Computed values

Formula	Space group	Case	Method	Result
orthorhombic CuLiS4	Pna2_1	-	r²SCAN	lowest principal plasma energy 1.34 eV; solar absorptance of a flat surface 57 %; localized surface plasmon resonance quality factor −ε1/ε2 at 633 nm 0.12; optical reflectance for 633 nm light 23 %; luminous transmittance in daylight (10 nm film) 83 %; polarization-dependent reflectance difference (633 nm) 20 points
tetragonal Pd2SrSi2	I4/mmm	wavelength: 800, thickness: 10	PBEsol	lowest principal plasma energy 5.23 eV; ratio of the second-largest to the largest principal plasma energy 0.96; optical reflectance for 800 nm light 69 %; localized surface plasmon resonance quality factor −ε1/ε2 at 800 nm 0.93; CIELAB lightness 78; a* value 0.00
monoclinic Hf3SrS6	C2/m	-	r²SCAN	lowest principal plasma energy 1.03 eV; solar absorptance of a flat surface 63 %; localized surface plasmon resonance quality factor −ε1/ε2 at 633 nm 0.00; optical reflectance for 633 nm light 9 %; luminous transmittance in daylight (10 nm film) 92 %; polarization-dependent reflectance difference (633 nm) 15 points
trigonal ZrSCl	P3m1	-	r²SCAN	lowest principal plasma energy 0.80 eV; solar absorptance of a flat surface 65 %; localized surface plasmon resonance quality factor −ε1/ε2 at 633 nm 0.00; optical reflectance for 633 nm light 12 %; luminous transmittance in daylight (10 nm film) 90 %
BaCuSi	P63/mmc	-	r²SCAN+rVV10	lowest principal plasma energy 2.10 eV; solar absorptance of a flat surface 43 %; localized surface plasmon resonance quality factor −ε1/ε2 at 633 nm 0.51; optical reflectance for 633 nm light 62 %; luminous transmittance in daylight (10 nm film) 52 %; polarization-dependent reflectance difference (633 nm) 36 points
hexagonal Mo3SiP2	P-62m	wavelength: 633, thickness: 10	r²SCAN	lowest principal plasma energy 3.97 eV; optical reflectance for 633 nm light 42 %; localized surface plasmon resonance quality factor −ε1/ε2 at 633 nm 0.00; CIELAB lightness 72; a* value 1; CIELAB b* -2
YRuP	P4/nmm	wavelength: 450, thickness: 10	PBEsol	lowest principal plasma energy 2.78 eV; optical reflectance for 450 nm light 46 %; localized surface plasmon resonance quality factor −ε1/ε2 at 450 nm 0.07; CIELAB lightness 78; a* value -3; CIELAB b* 7